[r2SCAN with HSE06's shift] amorphous Ge40Se60 (remark: a learned potential made the glass; this method failed a lab check: Tauc gap, between like materials): calculated Tauc optical gap = 1.294 eV